First-principles data

When rhombohedral K6CdTl6Pb6 [R-3] is calculated with DFT-r2SCAN, the formation energy from the elements is -0.21 eV/atom.
We ran r²SCAN+rVV10 on C14H14CoO7 [C2/c] and found that its formation energy from the elements is -0.49 eV/atom.
When trigonal SrMn2O8 [P-3m1] is calculated with DFT (LDA) (remark: doubtful: it includes the strain energy of another functional's geometry), the formation energy from the elements is -1.87 eV/atom.
We ran DFT-r2SCAN on rhombohedral CuZnS2 [R3m] and found that its formation energy from the elements is -0.59 eV/atom.
We ran DFT-r2SCAN on monoclinic Ti8VSi2 [C2/m] and found that its formation energy from the elements is -0.29 eV/atom.
We ran DFT (LDA) on rhombohedral Sc3Ti5P8 [R-3m] (remark: doubtful: it includes the strain energy of another functional's geometry) and found that its formation energy from the elements is -1.35 eV/atom.
When cubic Hf3TaC4 [Pm-3m] is calculated with DFT-r2SCAN, the formation energy from the elements is -1.10 eV/atom.
When Ti3MoRu2 [P4/mmm] is calculated with DFT-HSE06, the formation energy from the elements is -0.67 eV/atom.
When orthorhombic La2AgAl5 [Cmcm] is calculated with DFT-r2SCAN, the formation energy from the elements is -0.42 eV/atom.
When orthorhombic Fe10OF19 [Amm2] is calculated with r²SCAN+U, the formation energy from the elements is -2.48 eV/atom.
We ran DFT-r2SCAN on orthorhombic Y2NiGe6 [Cmmm] and found that its formation energy from the elements is -0.51 eV/atom.
We ran r²SCAN+rVV10 on monoclinic AgCuGa2Te2Se2 [C2] and found that its formation energy from the elements is -0.40 eV/atom.
We ran DFT-r2SCAN on tetragonal Mg4CuZn [I422] and found that its formation energy from the elements is -0.09 eV/atom.
When Mn3AlAs3 [Cm] is calculated with r²SCAN+rVV10, the formation energy from the elements is -0.36 eV/atom.
We ran r²SCAN+rVV10 on hexagonal WMoTe2S2 [P-6m2] and found that its formation energy from the elements is -0.52 eV/atom.
We ran DFT-r2SCAN on trigonal LaMgAu2Ga2 [P-3m1] and found that its formation energy from the elements is -0.71 eV/atom.
We ran DFT (LDA) on rhombohedral Hf2CS [R-3m] and found that its formation energy from the elements is -1.44 eV/atom.
We ran r²SCAN+SOC on hexagonal ZrNbW2N4 [P-6m2] (remark: doubtful: it includes the strain energy of another functional's geometry) and found that its formation energy from the elements is -0.79 eV/atom.
When cubic CrSi [P213] is calculated with revTPSS, the formation energy from the elements is -0.38 eV/atom. When CrSi (P213) is measured, the formation enthalpy is -53.3 kJ/mol (298 K, Knudsen effusion mass spectrometry).
When monoclinic Ba3MgAg3 [C2/m] is calculated with DFT-r2SCAN, the formation energy from the elements is -0.23 eV/atom.
When orthorhombic ordered Cs0.75K0.25Au [Pmmm] is calculated with DFT-r2SCAN, the formation energy from the elements is -0.33 eV/atom.
We ran DFT-r2SCAN on H-LaBO3 [P21/m] and found that its formation energy from the elements is -3.33 eV/atom.
When hexagonal MgTi2B6 [P6/mmm] is calculated with DFT-r2SCAN, the formation energy from the elements is -0.79 eV/atom.
When chalcopyrite CuAlS2 [I-42d] is calculated with vdW-DF3-opt2, the formation energy from the elements is -0.89 eV/atom.
We ran r²SCAN+U on monoclinic Li3Ni4O8 [C2/m] and found that its formation energy from the elements is -1.36 eV/atom.
When orthorhombic BiGa3O6 [Pna21] is calculated with r²SCAN+rVV10, the formation energy from the elements is -1.85 eV/atom.
We ran TM on orthorhombic PbHg2Se2Te [Immm] (remark: doubtful: it includes the strain energy of another functional's geometry) and found that its formation energy from the elements is -0.18 eV/atom.
When orthorhombic Ru2RhAl3 [Cmmm] is calculated with DFT-HSE06, the formation energy from the elements is -1.05 eV/atom.
When orthorhombic Hf3Ir5 [Cmmm] is calculated with DFT-r2SCAN, the formation energy from the elements is -0.94 eV/atom.
We ran DFT-PBEsol on orthorhombic VTe5 [Cmcm] (remark: doubtful: it includes the strain energy of another functional's geometry) and found that its formation energy from the elements is -0.08 eV/atom.
We ran r²SCAN+rVV10 on monoclinic KSrCuBr4 [P21/m] and found that its formation energy from the elements is -1.69 eV/atom.
When tetragonal CaAuCd3 [I4mm] is calculated with DFT-r2SCAN, the formation energy from the elements is -0.38 eV/atom.